LaAuZn2Al [Imm2]; DFT-r2SCAN; electronic DOS at the Fermi energy: 0.52 per eV per atom
Mg14SnSi [P-6m2]; DFT-r2SCAN; electronic DOS at the Fermi energy: 0.41 per eV per atom